DFT results

CrInCl₃ in Pm3̄m
functional: r2SCAN+U
cell volume: 121.5 Å³
number of formula units Z: 1

BaSrCa2I8 in Immm
functional: optB88-vdW
cell volume: 1134 Å³
number of formula units Z: 2

CsCl-type ZrCu
functional: RPBE
cell volume: 35.72 Å³
number of formula units Z: 1
volume per atom: 17.86 Å³

SbAsSe₄ in P1
functional: r2SCAN+rVV10
cell volume (Z = 1): 156.8 Å³
volume per atom: 26.14 Å³

Ru₃Ag in I4/mmm
functional: AM05
cell volume: 111.5 Å³
number of atoms in the cell: 8

FeOCl-type zirconium nitride iodide
functional: r2SCAN+rVV10
cell volume: 145.5 Å³
number of atoms in the cell: 6

Pb₂Ca₂KRb₃ in Pm
functional: PBEsol
cell volume (8 atoms): 395.4 Å³

AlAgPtCo in F4̄3m
functional: revPBE
cell volume (Z = 4): 239.8 Å³

AlBN₂ in P3m1
functional: SevenNet-l3i5 (machine-learned potential)
cell volume (4 atoms): 33.39 Å³

Pt in Fm-3m
functional: r2SCAN
cell volume: 61.15 Å³
number of atoms in the cell: 4

OsBaCl₆ in R3̄m
functional: r2SCAN+rVV10
cell volume (hexagonal axes): 605.5 Å³
number of atoms in the cell: 24
volume per atom: 25.23 Å³

SnAs₂S in Pmn2₁
functional: r2SCAN+rVV10
cell volume: 193.8 Å³
number of formula units Z: 2

Cu₂KF₅ in Pmc2₁
functional: r2SCAN
cell volume: 253.4 Å³
number of atoms in the cell: 16

Ir₉Co₂Rh in P4/mmm
functional: MACE-MPA-0 (machine-learned potential)
cell volume: 167.1 Å³
number of atoms in the cell: 12

Ga₂InAs₃ in Cm
functional: LDA
cell volume: 286.9 Å³
number of formula units Z: 2

WSnTiO₇ in P2₁/c
functional: r2SCAN+rVV10
cell volume (Z = 4): 460.4 Å³

Ga₂Sr₃Se₆ in I4/mmm
functional: PBEsol
cell volume (22 atoms): 591.8 Å³

GaAlPt₄Sc₆ in C2/m
functional: MACE-MPA-0 (machine-learned potential)
cell volume: 458.1 Å³
number of atoms in the cell: 24
volume per atom: 19.09 Å³

Ag2Sb in Fm-3m
functional: BEEF-vdW
cell volume (Z = 4): 296.8 Å³
volume per atom: 24.74 Å³

ZnCd₂Te₃ in Cc
functional: HSE06
cell volume: 794.6 Å³
number of formula units Z: 4

Ga₂InY₂Sb₅ in I4mm
functional: MACE-MPA-0 (machine-learned potential)
cell volume (Z = 2): 556.4 Å³

Ag₂BaSiTe₃Se in Cm
functional: r2SCAN
cell volume (16 atoms): 494.2 Å³

V2Pt3 in Immm
functional: MACE-MPA-0 (machine-learned potential)
cell volume (10 atoms): 145.6 Å³

Pd₂MgCaGe₂ in P3̄m1
functional: r2SCAN
cell volume: 113.4 Å³
number of atoms in the cell: 6
volume per atom: 18.90 Å³